Calculations on LiSi8 (P-6m2) with r2SCAN yield a formation energy of 0.06 eV per atom.
With PBEsol, we obtain for Ni2MnF6 (#136) a magnetic moment of 0.00 μB per atom.
With PBEsol, we obtain for fluorite-type HgF2 (uniaxial strain ε = -1.6% along [111]) a theoretical band gap of 0.90 eV.
Experimentally, NaAlSiO4 (nepheline, hexagonal, P63) has a density of 2.62 g/cm³ (294 K). With r2SCAN+rVV10, we obtain for NaAlSiO4 (#14) a density of 2.47 g/cm³, an energy above competing phases of 56 meV/atom and a cohesive energy of 5.96 eV/atom.
With r2SCAN, we obtain for NaAgSe (F-43m) a density of 5.07 g/cm³, an energy above competing phases of 58 meV/atom and a cohesive energy of 2.85 eV/atom.
With PBEsol, we obtain for HfZrTi2N4 (#119) a volume of 10.6 Å³ per atom.
With r2SCAN, we obtain for CsRbPa2Se6 (#123) a volume of 33.4 Å³ per atom.
Calculations on cubic diamond (C) (ε_biax = +2% in the (001) plane) with PET-MAD-S 1.6 (machine-learned potential) yield an energy relative to the unstrained cell of 14.48 meV/atom and a mean in-plane stress, positive in tension of 20.22 GPa.
Calculations on the (010) ordered Mg0.25Cd0.75O surface (#8) (t_film = 8.9 Å) with r2SCAN yield a surface ionization energy of 5.97 eV.
With mBJ, we obtain for Na2HgO2 (#139) an electron effective mass of 0.78 electron masses.
Measurements on Hf2TlC (P63/mmc) find a density of 13.65 g/cm³ (M2AX (211 MAX phase), theoretical density from lattice parameters). Calculations on Hf2TlC MAX phase with r2SCAN yield a density of 13.41 g/cm³, a cohesive energy of 6.33 eV/atom and a states at Fermi level of 0.23 per eV per atom.
Calculations on GaAl2NP2 (P3m1) with PET-OMat-S+D3(BJ) (machine-learned potential) yield a lowest optical phonon at the zone centre (negative if imaginary) of 78.91 cm⁻¹.
Calculations on Pt2Sn3 (#194) with r2SCAN yield a density of 11.48 g/cm³, an energy above competing phases of -6 meV/atom, a cohesive energy of 4.74 eV/atom and a states at Fermi level of 0.30 per eV per atom.
With SCAN, we obtain for AlYO3 (#156) a theoretical band gap of 3.53 eV.
Calculations on La2CdH2 (#139) (wavelength: 633, thickness: 10) with r2SCAN yield a least plasma energy over polarisations of 2.07 eV, a width of the clear window above the lowest plasmon of 0.00 eV, a reflectance at 633 nm of 55 %, a plasmonic quality −ε1/ε2 at 633 nm of 0.05, a lightness L* of 80 and a redness a* of -8.
With r2SCAN+rVV10, we obtain for Rb2AtI6Br (#1) a static dielectric constant of 11.7.